When TeSe2 [P-3m1] is calculated with r2SCAN+rVV10, the cell volume V (Z = 1) is 82.29 Å³ and the volume per atom is 27.43 Å³.